Calculated properties

| compound | symmetry | theory | result |
|---|---|---|---|
| Cu2Ni6Tm3 | Im-3m | r2SCAN meta-GGA | volume of the conventional unit cell 648.6 Å³; number of atoms in the cell 44 |
| Ga15InAs16 | P3m1 | r2SCAN meta-GGA | conventional cell volume 738.9 Å³; number of formula units Z 1 |